{"compound": "Ga2GeSe", "space_group": "No. 122", "system": "B-on-Ge substitution (BGe), in the growth that favours it most", "method": "r²SCAN with HSE06 band edges", "formation energy with Fermi level at valence band top (charge 0) [eV]": 1.50, "formation energy with Fermi level at valence band top (charge -1) [eV]": 1.53}
{"compound": "Ba3Os2C4", "space_group": "No. 65", "method": "r2SCAN meta-GGA", "largest atomic moment [μB]": 0.08, "magnetisation [T]": 0.00, "size of the spin polarisation at Fermi level [%]": 0.00}